1. AgGeP3Si in Cm, No. 8: HSE06 + spin-orbit coupling undoped conductivity over relaxation time (third, 300 K) 0.0014 ×10¹⁸ per Ω m s, undoped conductivity over relaxation time (third, 600 K) 0.081 ×10¹⁸ per Ω m s, undoped conductivity over relaxation time (third, 900 K) 0.44 ×10¹⁸ per Ω m s
2. Zr2Pt2AlSb in I-42d: HSE06 + spin-orbit coupling undoped conductivity over relaxation time (900 K) 0.0030 ×10¹⁸ per Ω m s
3. palladium tin sulfide (PdSnS3) in C2/m, No. 12: r2SCAN + spin-orbit coupling (remark: The undoped crystal's own electrons and holes change the coefficient by 10 μV/K or more up to 10¹⁸ per cm³ at 900 K, and the second set's often at heavier doping and lower temperature too. Those values hang on the gap, and on giving electrons and holes the same relaxation time. r2SCAN usually makes a gap too narrow. HSE06 gives these bands a gap of 1.97 eV) undoped conductivity over relaxation time (best conducting, 600 K) 0.00012 ×10¹⁸ per Ω m s, undoped conductivity over relaxation time (best conducting, 900 K) 0.0095 ×10¹⁸ per Ω m s, undoped conductivity over relaxation time (second, 600 K) 0.00010 ×10¹⁸ per Ω m s, undoped conductivity over relaxation time (second, 900 K) 0.0072 ×10¹⁸ per Ω m s, undoped conductivity over relaxation time (third, 600 K) 4e-05 ×10¹⁸ per Ω m s, undoped conductivity over relaxation time (third, 900 K) 0.0029 ×10¹⁸ per Ω m s
4. calcium copper germanide (CaCu2Ge2) in I4/mmm, No. 139: r2SCAN + spin-orbit coupling (remark: The undoped crystal's own electrons and holes change the coefficient by 10 μV/K or more up to 10²¹ per cm³ at 300 K, up to 10²¹ at 600 K and up to 10²¹ at 900 K, and the second set's often at heavier doping and lower temperature too. Those values hang on the overlap, and on giving electrons and holes the same relaxation time. r2SCAN can close a real gap) undoped conductivity over relaxation time (300 K) 730 ×10¹⁸ per Ω m s, undoped conductivity over relaxation time (600 K) 730 ×10¹⁸ per Ω m s, undoped conductivity over relaxation time (900 K) 720 ×10¹⁸ per Ω m s
5. copper mercury tin telluride (Cu2HgSnTe4) in I-42m, No. 121: HSE06 + spin-orbit coupling undoped conductivity over relaxation time (300 K) 0.031 ×10¹⁸ per Ω m s, undoped conductivity over relaxation time (600 K) 0.54 ×10¹⁸ per Ω m s, undoped conductivity over relaxation time (900 K) 1.8 ×10¹⁸ per Ω m s
6. InGa5As4 in R3m: r2SCAN + spin-orbit coupling (remark: The undoped crystal's own electrons and holes change the coefficient by 10 μV/K or more up to 10²⁰ per cm³ at 300 K, up to 10²⁰ at 600 K and up to 10²⁰ at 900 K, and the second set's often at heavier doping and lower temperature too. Those values, of which some even have their sign reversed, hang on the overlap, and on giving electrons and holes the same relaxation time. r2SCAN can close a real gap. HSE06 gives these bands no gap) undoped conductivity over relaxation time (a, 300 K) 250 ×10¹⁸ per Ω m s, undoped conductivity over relaxation time (a, 600 K) 260 ×10¹⁸ per Ω m s, undoped conductivity over relaxation time (a, 900 K) 260 ×10¹⁸ per Ω m s, undoped conductivity over relaxation time (c, 300 K) 3.2 ×10¹⁸ per Ω m s, undoped conductivity over relaxation time (c, 600 K) 4.3 ×10¹⁸ per Ω m s, undoped conductivity over relaxation time (c, 900 K) 5.9 ×10¹⁸ per Ω m s
7. CaO7P2Pd in Imma, No. 74: r2SCAN + spin-orbit coupling (remark: The undoped crystal's own electrons and holes change the coefficient by 10 μV/K or more up to 10¹⁸ per cm³ at 600 K and up to 10¹⁹ at 900 K, and the second set's often at heavier doping and lower temperature too. Those values hang on the gap, and on giving electrons and holes the same relaxation time. r2SCAN usually makes a gap too narrow. HSE06 gives these bands a gap of 2.38 eV) undoped conductivity over relaxation time (a, 600 K) 0.047 ×10¹⁸ per Ω m s, undoped conductivity over relaxation time (a, 900 K) 0.80 ×10¹⁸ per Ω m s, undoped conductivity over relaxation time (b, 600 K) 0.00028 ×10¹⁸ per Ω m s, undoped conductivity over relaxation time (b, 900 K) 0.0044 ×10¹⁸ per Ω m s, undoped conductivity over relaxation time (c, 600 K) 0.0026 ×10¹⁸ per Ω m s, undoped conductivity over relaxation time (c, 900 K) 0.029 ×10¹⁸ per Ω m s
8. BaCaMgPSb in Cmc21, No. 36: r2SCAN + spin-orbit coupling (remark: The undoped crystal's own electrons and holes change the coefficient by 10 μV/K or more up to 10¹⁸ per cm³ at 900 K, and the second set's often at heavier doping and lower temperature too. Those values hang on the gap, and on giving electrons and holes the same relaxation time. r2SCAN usually makes a gap too narrow. HSE06 gives these bands a gap of 1.19 eV) undoped conductivity over relaxation time (600 K) 0.00042 ×10¹⁸ per Ω m s, undoped conductivity over relaxation time (900 K) 0.017 ×10¹⁸ per Ω m s
9. La4SSe7 in P1, No. 1: r2SCAN + spin-orbit coupling (remark: The undoped crystal's own electrons and holes change the coefficient by 10 μV/K or more up to 10¹⁹ per cm³ at 600 K and up to 10¹⁹ at 900 K, and the second set's often at heavier doping and lower temperature too. Those values hang on the gap, and on giving electrons and holes the same relaxation time. r2SCAN usually makes a gap too narrow) undoped conductivity over relaxation time (third, 300 K) 0.00094 ×10¹⁸ per Ω m s, undoped conductivity over relaxation time (third, 600 K) 0.075 ×10¹⁸ per Ω m s, undoped conductivity over relaxation time (third, 900 K) 0.39 ×10¹⁸ per Ω m s
10. Ba4KOSb3 in I4/mcm, No. 140: HSE06 + spin-orbit coupling undoped conductivity over relaxation time (a, 900 K) 0.0020 ×10¹⁸ per Ω m s, undoped conductivity over relaxation time (c, 900 K) 0.00016 ×10¹⁸ per Ω m s
11. gallium aluminum antimonide (GaAl2Sb3) in Cc, No. 9: HSE06 + spin-orbit coupling undoped conductivity over relaxation time (best conducting, 900 K) 0.0032 ×10¹⁸ per Ω m s, undoped conductivity over relaxation time (second, 900 K) 0.0029 ×10¹⁸ per Ω m s, undoped conductivity over relaxation time (third, 900 K) 0.0028 ×10¹⁸ per Ω m s
12. Cu2Ga2SSe3 in C2, No. 5: r2SCAN + spin-orbit coupling (remark: The undoped crystal's own electrons and holes change the coefficient by 10 μV/K or more up to 10¹⁸ per cm³ at 900 K, and the second set's often at heavier doping and lower temperature too. Those values hang on the gap, and on giving electrons and holes the same relaxation time. r2SCAN usually makes a gap too narrow. HSE06 gives these bands a gap of 1.51 eV) undoped conductivity over relaxation time (600 K) 0.0033 ×10¹⁸ per Ω m s, undoped conductivity over relaxation time (900 K) 0.070 ×10¹⁸ per Ω m s
13. O6Rh2Te in P42/mnm, No. 136: HSE06 + spin-orbit coupling undoped conductivity over relaxation time (a, 900 K) 0.0034 ×10¹⁸ per Ω m s, undoped conductivity over relaxation time (c, 900 K) 0.00029 ×10¹⁸ per Ω m s
14. copper gold sulfide (CuAuS4) in P2/c, No. 13: HSE06 + spin-orbit coupling undoped conductivity over relaxation time (600 K) 0.0067 ×10¹⁸ per Ω m s, undoped conductivity over relaxation time (900 K) 0.14 ×10¹⁸ per Ω m s
15. calcium triphosphide in P-1, No. 2: HSE06 + spin-orbit coupling undoped conductivity over relaxation time (best conducting, 300 K) 0.0027 ×10¹⁸ per Ω m s, undoped conductivity over relaxation time (best conducting, 600 K) 0.16 ×10¹⁸ per Ω m s, undoped conductivity over relaxation time (best conducting, 900 K) 0.82 ×10¹⁸ per Ω m s, undoped conductivity over relaxation time (second, 300 K) 0.0017 ×10¹⁸ per Ω m s, undoped conductivity over relaxation time (second, 600 K) 0.12 ×10¹⁸ per Ω m s, undoped conductivity over relaxation time (second, 900 K) 0.65 ×10¹⁸ per Ω m s
16. intermetallic YAgSn in P63mc, No. 186: HSE06 + spin-orbit coupling undoped conductivity over relaxation time (a, 300 K) 92 ×10¹⁸ per Ω m s, undoped conductivity over relaxation time (a, 600 K) 92 ×10¹⁸ per Ω m s, undoped conductivity over relaxation time (a, 900 K) 93 ×10¹⁸ per Ω m s, undoped conductivity over relaxation time (c, 300 K) 35 ×10¹⁸ per Ω m s, undoped conductivity over relaxation time (c, 600 K) 36 ×10¹⁸ per Ω m s, undoped conductivity over relaxation time (c, 900 K) 38 ×10¹⁸ per Ω m s